{"compound": "tetragonal rubidium sodium cadmium fluoride RbNa2Cd2F7", "space_group": "I4/mmm", "method": "r2SCAN", "energy above hull [meV/atom]": 26, "cohesive energy [eV/atom]": 3.64, "density [g/cm³]": 4.38}